[DFT (r2SCAN)] K2Se2O7 (space group C2/c): percent change in lattice parameter a per 1% change in volume = 0.35, per cent change in b-axis length for a unit-cell volume change of 1 per cent = 0.35, percent change in lattice parameter c per 1% change in volume = 0.28
[r²SCAN+rVV10] WZ indium arsenide: percent change in lattice parameter a per 1% change in volume = 0.34, percent change in lattice parameter c per 1% change in volume = 0.32